Calculated properties

compound; symmetry; theory; upper-to-lower edge frequency ratio of the lowest phonon band gap (machine-learning potential, 1 if no gap); ZPE (MLIP) [meV per atom]; harmonic lattice entropy at 298 K from ML force field phonons [J/(mol K)]
Pr-Y-Pd compound PrYPd2; Fm-3m, No. 225; a learned potential, harmonic, on a structure that the potential relaxed and DFT didn't; 1.06; 16.7; 193.6